{"formula": "CuPt-ordered Ga2AsP", "sg": "R3m", "xc": "r²SCAN's bands fitted to HSE06's (with spin-orbit coupling)", "E_CBM − E_VBM of the bands used (HSE06+SOC) [eV]": 1.77}
{"formula": "orthorhombic Ba2GeAs2P2", "sg": "#24", "case": "temperature: 600, bands: hse06, carriers: electrons, doping: 19", "xc": "r²SCAN's bands fitted to HSE06's (with spin-orbit coupling)", "E_CBM − E_VBM of the bands used (HSE06+SOC) [eV]": 1.22}
{"formula": "monoclinic Cu2SiTe3", "sg": "#9", "case": "temperature: 600, bands: hse06, carriers: holes, doping: 19", "xc": "r²SCAN's bands fitted to HSE06's (with spin-orbit coupling)", "E_CBM − E_VBM of the bands used (HSE06+SOC) [eV]": 0.68}